First-principles data

Within r2SCAN meta-GGA, Lu2NS (space group P63/mmc) is found to have a convex hull distance ΔE_hull of 16 meV atom⁻¹, a cohesive energy per atom of 6.15 eV per atom, a total DOS at the Fermi energy of 0.33 per eV per atom, a band value of the electronic specific heat coefficient of 3.12 mJ/(mol K²) and a ρ of 10.12 g/cm^3.
Within r2SCAN+rVV10, Sr2RhSb2 (space group C2/m, monoclinic) is found to have a convex hull distance ΔE_hull of 80 meV atom⁻¹, a cohesive energy per atom of 4.00 eV per atom, a total DOS at the Fermi energy of 0.62 per eV per atom, a band value of the electronic specific heat coefficient of 7.25 mJ/(mol K²), a ρ of 6.09 g/cm^3 and a heat of formation with spin-orbit effects included of -0.943 eV per atom.
Within r2SCAN meta-GGA, Ca2Ag5Zn12 (space group R-3m) is found to have a convex hull distance ΔE_hull of 36 meV atom⁻¹, a cohesive energy per atom of 2.07 eV per atom, a total DOS at the Fermi energy of 0.31 per eV per atom, a band value of the electronic specific heat coefficient of 13.9 mJ/(mol K²) and a ρ of 7.23 g/cm^3.
La3Ir4P4 (space group Immm, orthorhombic) was studied in r2SCAN meta-GGA, where its convex hull distance ΔE_hull equals 31 meV atom⁻¹, its cohesive energy per atom equals 6.13 eV per atom, its total DOS at the Fermi energy equals 0.34 per eV per atom, its band value of the electronic specific heat coefficient equals 8.8 mJ/(mol K²), its ρ equals 10.56 g/cm^3 and its heat of formation with spin-orbit effects included equals -1.226 eV per atom.